First-principles data

Q: What does r²SCAN+rVV10 give for Sr3TeSe2 (#71)?
A: The unit-cell volume is 391.2 Å³, the number of formula units Z is 2 and the volume per atom is 32.60 Å³.

Q: What does DFT (PBE) give for CaZrP2 (R-3m)?
A: The unit-cell volume (hexagonal axes, 12 atoms) is 254.6 Å³.

Task: estimate the DFT (r2SCAN) result for Li3Lu2ScTe6 (#162).
Answer: unit-cell volume (Z = 1) 326.2 Å³

Q: What does hybrid DFT (HSE06) give for RbBeSb (#12)?
A: The unit-cell volume (Z = 4) is 381.2 Å³.

Task: estimate the SevenNet-l3i5 (machine-learned potential) result for Zn2TiO4 (P4122).
Answer: unit-cell volume (Z = 4) 314.1 Å³ and volume per atom 11.22 Å³

Task: estimate the r²SCAN+D4 result for dinitrogen trioxide (#11).
Answer: unit-cell volume 146.1 Å³ and number of formula units Z 2

Q: What does r²SCAN-L give for fluorite-type americium dioxide?
A: The unit-cell volume is 156.0 Å³ and the number of atoms in the cell is 12.

Q: What does DFT (PBEsol) give for rock-salt barium sulfide (#225)?
A: The unit-cell volume is 255.2 Å³ and the number of formula units Z is 4.